At the PET-OMat-S (machine-learned potential) level, tetragonal Sc₅NiAg₄ (space group P4/mmm) shows a unit cell volume (Z = 1) of 193.8 Å³.
At the GFN1-xTB (tight binding) level, wurtzite BP (space group P6₃mc) shows a unit cell volume of 47.93 Å³ and a number of atoms in the cell of 4.
At the DFT (r2SCAN) level, orthorhombic CoRhP (space group Pnma) shows a unit cell volume (Z = 4) of 139.7 Å³.
At the CHGNet 0.3.0 (machine-learned potential) level, trigonal ordered AlIn₀.₅Ga₀.₅O₃ (space group P-3m1) shows a unit cell volume (10 atoms) of 105.7 Å³.
At the DFT (PBEsol) level, monoclinic In₆GaP₃Sb₄ (space group Cm) shows a unit cell volume (Z = 2) of 822.8 Å³.
At the DFT (r2SCAN) level, hexagonal Sc₅CuIn₃ (space group P6₃/mcm) shows a unit cell volume of 398.0 Å³ and a number of atoms in the cell of 18.
At the DFT (r2SCAN) level, Zn3PdGa2Al3 (space group P-62m) shows a unit cell volume of 142.1 Å³ and a number of formula units Z of 1.
According to MACE-MPA-0 (machine-learned potential), hexagonal Li₂SeO (space group P6₃mc) has a unit cell volume (Z = 2) of 114.0 Å³.
At the rigid-ion Morse (force field) level, sodalite-type MgO shows a unit cell volume (Z = 6) of 180.1 Å³ and a volume per atom of 15.01 Å³.
According to DFT (PBEsol), ScTiCoIn (space group P4mm) has a unit cell volume of 67.66 Å³, a number of atoms in the cell of 4 and a volume per atom of 16.91 Å³.
According to PET-OMat-S (machine-learned potential), trigonal Sr₂MgS₃ (space group P-3m1) has a unit cell volume of 145.6 Å³ and a number of formula units Z of 1.
At the optB88-vdW level, orthorhombic GeS (space group Pnma) shows a unit cell volume of 173.4 Å³ and a number of atoms in the cell of 8.
At the DFT (PBEsol) level, monoclinic Rb₂Ra₂S₃ (space group C2/m) shows a unit cell volume (Z = 2) of 585.3 Å³.
According to EAM (force field), tetragonal Ta₂W (space group I4/mmm) has a unit cell volume of 103.0 Å³, a number of formula units Z of 2 and a volume per atom of 17.17 Å³.
At the DFT (PBEsol) level, HfTiCN (space group R-3m) shows a unit cell volume (hexagonal axes, 24 atoms) of 258.2 Å³.
According to DFT (r2SCAN), InAlN2 (space group Pmc21) has a unit cell volume of 102.1 Å³ and a number of formula units Z of 2.